First-principles data

Calculations on AsBiTe$_3$ [P2$_1$/m] with HSE06+SOC yield an electron mass in the lightest direction of 0.34 m_e, an electron mass in the heaviest direction of 0.60 m_e, an electron density of states mass of 0.95 m_e, an effective density of conduction states at 300 K of 2.3e+19 per cm³, a hole mass of 0.60 m_e and a hole mass in the lightest direction of 0.40 m_e.